DFT results

* LiIn2VCl5 [Cmc2_1, #36]: r²SCAN+U+rVV10 net magnetization 0.16 T
* ScSe(100) [Fm-3m]/GaN(110) [F-43m] stack: r²SCAN+rVV10 minimum interfacial distance 2.02 Å, interface dipole barrier -1.08 eV
* RuAgSn4 [I4/mcm]: r²SCAN n(Ru 4d) per atom summed over filled states 7.6, ruthenium 4d band centre (filled states only, Fermi level at zero) -2.16 eV, n(Ag 4d) per atom summed over filled states 9.8, silver 4d band centre (filled states only, Fermi level at zero) -5.20 eV, n(Sn 5s) per atom summed over filled states 1.5, tin 5s band centre (filled states only, Fermi level at zero) -7.22 eV
* TiTe3O8 [Ia-3, #206]: r²SCAN+SOC r²SCAN bandgap including SOC 3.11 eV
* monoclinic HfO2, migration of the C interstitial, q = +4: HSE06 (remark: this method missed its lab check) migration energy along the [0 0 1] direction 0.74 eV
* Ca3Ga2P4 [Pnnm, #58]: r²SCAN max. phonon frequency 379 cm⁻¹, zone-center wavenumber νLO of the highest longitudinal mode 379 cm⁻¹, centroid of the phonon DOS 208 cm⁻¹, Debye temperature from the first moment of the phonon density of states 398 K, largest phonon band gap 0 cm⁻¹, zero-point energy 38.6 meV per atom
* CaSc2S4 [Pnma], Zr on Sc's site, site 4c at 0.09 0.25 0.9: r²SCAN with HSE06 band edges E_ZPL (hole capture, initial charge 0) 1.99 eV, relaxation energy for hole capture in charge state 0 0.17 eV, luminescence band maximum for radiative capture of a hole by the defect with charge 0 1.82 eV, free-to-bound emission linewidth at 300 K (hole capture in charge state 0) 0.22 eV
* Y12Ni6Te [Im-3, #204]: r²SCAN plasma frequency ωp 1.41 eV, √⟨v_F²⟩ 1.38 ×10⁵ m/s, λ × ρ0 37.7 ×10⁻¹⁶ Ω m²
* amorphous aluminum silicon phosphorus oxide (Si/(Al+Si+P) = 0.43, P/(Al+Si+P) = 0.12): r²SCAN+rVV10 (remark: a learned potential made the glass; this method failed its lab check; its conductivities tend to be low) kAF (T = 300 K) 0.961 W/mK, heat diffusivity at 300 K 0.501 mm²/s
* SbAsSe3 [Pnma, #62], antisite Sb on the As sublattice (Sb_As), at the defect's most favorable μ limit: r²SCAN+rVV10 with HSE06 band edges (remark: further charges may be stable) formation energy in the 0 charge state with the Fermi level at the valence band maximum 0.11 eV
* LaTaO4 [P21/c], temperature: 300: r²SCAN c-axis κ_lat at 300 K from first-principles Boltzmann transport (r²SCAN) 1.44 W/mK
* GaP3O9 [Cc]: r²SCAN modulus of rigidity 53.9 GPa, Young's modulus 129 GPa, Poisson ratio (ν) 0.19, crystal density 3.26 g/cm^3, hydrostatic bulk modulus 67.6 GPa, AU 0.25
* BaHoCo4O7 [Cmc2_1, #36]: r²SCAN+U Co–O nearest-neighbor distance 1.85 Å, Ho–O nearest-neighbor distance 2.21 Å, Ba–O nearest-neighbor distance 2.79 Å
* ordered In0.6Ga0.4As [R3m, #160]: GGA-PBEsol formation energy -0.22 eV per atom
* Zn2HgTe3 [P1]: SevenNet-l3i5+D3(BJ) (machine-learned potential) atomic volume 27.2 Å^3/atom
* Fe6Zn [R-3m, #166], (02-27)-oriented surface: r²SCAN specific surface energy 2.23 J/m²